* BaGeTeO6 (P-6c2), Al on Ge's site: r2SCAN with HSE06 band edges (remark: further charges may be stable) number of unpaired electrons (q = 0) 1, number of unpaired electrons (q = -1) 0.00
* ordered Ga0.8Al0.2Sb (R3m), gallium-site manganese (Mn_Ga), Wyckoff position 3a (0, 0, 0.2): r2SCAN+rVV10 with HSE06 band edges number of unpaired electrons (q = 0) 4, number of unpaired electrons (q = -1) 5